HfZr2N4 (Cmcm), (001) surface by the study of adsorption in HSE06 (starting from r²SCAN's structures) (remark: at this coverage) -> HSE06 adsorption energy of H -1.23 eV